DFT results

Q: What does r2SCAN+rVV10 give for CO2 (P42/mnm) (started as P42/mnm)?
A: The density is 1.806 g/cm³, the mean distance to the nearest neighbour is 1.161 Å, the lattice constant c is 4.604 Å and the shortest distance from C to another atom is 1.161 Å.
When CO2 (solid, Pa-3) is measured, the density is 1.6 g/cm³ (solid CO2, low temperature).

Task: estimate the r2SCAN + spin-orbit coupling result for electrons in CaTiO3 (Cmcm).
Answer: highest power factor over relaxation time (with a coefficient of at least 100 microvolt per K, 300 K) 19 ×10¹⁰ W/(m K² s)

Q: What does DFT-r2SCAN give for calcium copper silicide (Ca2CuSi3) (Fmmm, orthorhombic)?
A: The elastic constant (C44) is 40.9 GPa, the elastic constant (C55) is 79.9 GPa and the elastic constant (C66) is 40.5 GPa.

Q: What does r2SCAN+rVV10 give for yttrium indium selenide (YInSe2) (R3m, rhombohedral)?
A: The energy above hull is 54 meV/atom, the cohesive energy is 4.58 eV/atom and the density is 5.32 g/cm³.

Task: estimate the DFT-r2SCAN result for yttrium aluminum germanide (YAl3Ge3) (Cmc2_1, orthorhombic).
Answer: volume 22 Å³/atom

Q: What does DFT-r2SCAN give for intermetallic Mg3Ni6Ga2 (Im-3m, cubic)?
A: The field gradient Vzz (Mg) is 0.78 ×10²¹ V/m², the field gradient's asymmetry (Mg) is 0.00, the quadrupole coupling size (Mg) is 3.75 MHz, the highest NQR line (Mg) is 1.12 MHz, the field gradient Vzz (Ni) is -2.56 ×10²¹ V/m² and the field gradient's asymmetry (Ni) is 0.85.

Q: What does DFT-r2SCAN give for Ba2CaIn3Sn4 (P-4m2)?
A: The interband ε2 (0.5 eV) is 45, the interband ε2 (0.75 eV) is 31, the interband ε2 (1 eV) is 21, the interband ε2 (1.25 eV) is 22, the interband ε2 (1.5 eV) is 24 and the interband ε2 (2 eV) is 19.

Task: estimate the DFT-r2SCAN result for NaNbO3 (sodium niobate) (R3c, rhombohedral).
Answer: electron Frohlich coupling 2.87, electron polaron binding 247 meV, electron polaron mass 2.9 m_e and mean longitudinal polar phonon 83 meV

Q: What does DFT-r2SCAN give for CsRbPuO3 (C2/c)?
A: The energy of formation is -2.4 eV/atom.

Task: estimate the DFT-r2SCAN result for ε-Ag3Sn (Pmmn).
Answer: electron phonon coupling lambda 0.35, three lowest branches share of lambda 23 %, superconducting temperature 0.00 K, superconducting temperature anisotropic 0.00 K, Sommerfeld coefficient with phonon enhancement 3.3 mJ/(K² mol of formula units) and states of both spins at Fermi level 0.26 per eV per atom
As measured, Ag3Sn (Pmmn) has a superconducting temperature of 1.36 K.

Task: estimate the r2SCAN+rVV10 with HSE06 band edges result for the 1L α-In2Se3 (tetrahedral indium down)/titanium(0001) interface (remark: the sheet didn't stay whole; this method failed a lab check: a barrier's change between two contacts, against spectra).
Answer: electron barrier 0.795 eV and hole barrier 0.742 eV

Q: What does DFT-r2SCAN give for intermetallic WMoRhPt (Pmmm, orthorhombic)?
A: The resistivity times mean free path along worst axis is 12.5 ×10⁻¹⁶ Ω m².

Task: estimate the DFT-r2SCAN result for the (10-11) surface plane of strontium nickel germanide (SrNi2Ge) (P6_3/mmc, hexagonal) (Ge-terminated, with Ni beneath).
Answer: work function 4.0 eV

Q: What does DFT-HSE06 give for the complex formed by interstitial H and S replacing N in c-boron nitride?
A: The net spin moment (charge 0) is 0 μB.

Task: estimate the DFT-PBEsol result for a neutral Ag monovacancy in intermetallic Mg2AuAg (P4/mmm, tetragonal) (vs. pure elements, 32 atoms/cell).
Answer: defect formation energy 0.6 eV

Q: What does DFT-HSE06 give for sodium scandium osmium oxide (Na2ScOsO6) (C2/m, monoclinic)?
A: The sizes of the largest moments within atomic spheres (Os) is 0.41 μB.

Q: What does HSE12 give for NiAuAgIn2 (P3m1)?
A: The density of states within about 0.4 eV of the Fermi level is 0.369 states/eV per atom.

Q: What does DFT-r2SCAN give for Heusler InPd2Sc (Fm-3m, cubic)?
A: The highest mode slope is 3.2 cm-1/GPa, the highest mode Gruneisen parameter is 2.02, the least Gruneisen parameter of modes from 50 cm-1 is 2.02 and the bulk modulus is 132 GPa.

Task: estimate the DFT-r2SCAN result for intermetallic Ta4Au (Fmmm, orthorhombic) ((010) biaxial strain, ε_∥ = -3%, ε_⊥ = 0).
Answer: density of states within about 0.2 eV of the Fermi level 0.794 states/eV per atom, energy relative to the unstrained cell 50.41 meV/atom and mean in-plane stress, positive in tension -16.35 GPa

Q: What does r2SCAN+rVV10 give for SI2O6 (iodosyl sulfate) (C2/c, monoclinic)?
A: The electron mass (along b) is 0.49 m_e, the electron mass (at 7° from a) is 0.69 m_e and the electron mass (at 7° from the normal to the ab plane) is 4.7 m_e.

Task: estimate the r2SCAN+U result for rubidium nickel oxide (Rb3NiO3) (P2_1/c, monoclinic).
Answer: volume 20 Å³/atom

Task: estimate the r2SCAN+rVV10 with HSE06 band edges result for tetragonal barium orthostannate (001) grown on trigonal Ba5Ta4O15(0001).
Answer: valence offset (film less substrate) 0.934 eV and conduction offset (film less substrate) 1.01 eV

Task: estimate the SCAN+rVV10 result for Cd replacing Ti in orthorhombic barium titanate (x_Cd = 25%) (remark: doubtful).
Answer: net spin moment of the cell 2 μB

Task: estimate the PET-MAD-S 1.6 (machine-learned potential) result for lanthanum gold zinc silicide (LaAuZn2Si) (Imm2, orthorhombic) (ε_[100] = -2.4%, uniaxial).
Answer: volume 19 Å³/atom